First-principles data

Task: estimate the r²SCAN result for Ba8In6O17 (space group C2/m).
Answer: magnetic moment per formula unit 0.00 μB

Q: What does r2SCAN+rVV10 give for Ce2GeAt2 (space group P-3m1, no. 164)?
A: The total magnetic moment per formula unit is 0.00 μB.

Q: What does r2SCAN+U give for Ni3Mg2O8 (space group C2/m, no. 12)?
A: The net magnetic moment is 0.00 μB/formula unit.

Q: What does LDA give for PtFe2W (space group I-4m2, no. 119)?
A: The net magnetic moment is 2.38 μB/formula unit.